Computed values

compound; symmetry; system; method; remark; result
rhombohedral SrRh2Sb; No. 166; -; r2SCAN meta-GGA; -; "spectral reflectance R(λ) at 450 nm 43 %; spectral reflectance R(λ) at 550 nm 35 %; spectral reflectance R(λ) at 633 nm 50 %; spectral reflectance R(λ) at 650 nm 51 %"
amorphous Si54Al28Ge18 oxide; -; -; r2SCAN+rVV10; a learned potential made the glass; mass density (ρ) 2.69 g/cm3
tetragonal Ti2MnPt; No. 123; -; r2SCAN meta-GGA; -; "small-sphere absorption in water over the 400–700 nm range 19 μm²/μm³; small-sphere absorption in water over the 700–1350 nm range 5.0 μm²/μm³"
HgInPTe; R3m; -; SOGGA; -; "mean density of states in a window of roughly ±0.2 eV centred on E_F 0.036 states/eV per atom; shear modulus (VRH average) 19.64 GPa; Young's modulus (Voigt–Reuss–Hill average) 52.57 GPa; c11 82.95 GPa; c12 36.96 GPa; c13 36.92 GPa"
In3Se; Imma; -; HSE06 hybrid DFT; -; calculated band gap in the presence of spin-orbit coupling 0.00 eV
orthorhombic lead bismuth niobate; No. 36; -; r2SCAN+rVV10; -; work of adhesion to Ag(001) (r2SCAN+rVV10) 0.90 J m⁻²
orthorhombic Ta3GeN; No. 63; neutral Ge_N center, 30-atom host supercell; GGA-PBEsol; -; mean density of states in a window of roughly ±0.4 eV centred on E_F 0.436 states/eV per atom
cubic Sc4PdAg; No. 216; -; r2SCAN meta-GGA; -; "scandium 3d density of states at the Fermi energy per eV per scandium atom 1.13; palladium 4d density of states at the Fermi energy per eV per palladium atom 0.10; silver 4d density of states at the Fermi energy per eV per silver atom 0.065"
orthorhombic Cu2MgSiSe2S2; No. 42; -; r2SCAN+SOC; -; "valence-band spin splitting Δ_v 3 meV; VB spin-splitting coefficient α 0.10 eV Å; CB spin splitting 0.00 meV; SOC-induced spin-splitting parameter α (conduction band) 0.11 eV Å"
InAl2NP2; P3m1; -; HSE06 hybrid DFT; doubtful: it includes the strain energy of another functional's geometry; formation enthalpy -0.38 eV per atom
C12H13BF2O4; P-1; -; r2SCAN+rVV10 shifted to the HSE06 gap; -; "refractive index n for 589 nm light polarised at 54° to the c axis 1.49; RI at 589 nm (vibration direction 31° from a) 1.77; refractive index n for 589 nm light polarised at 37° to the c axis 2.24"
rhombohedral Cs3PbIn3Br8; No. 166; -; r2SCAN+rVV10; -; "Cs-site V_zz -6.87 ×10²¹ V/m²; electric field gradient asymmetry η at the cesium nucleus 0.09; magnitude of the Cs quadrupole coupling constant 0.570 MHz; highest ν_NQR(Cs) 0.122 MHz; Pb-site V_zz 0.95 ×10²¹ V/m²; electric field gradient asymmetry η at the lead nucleus 0.00"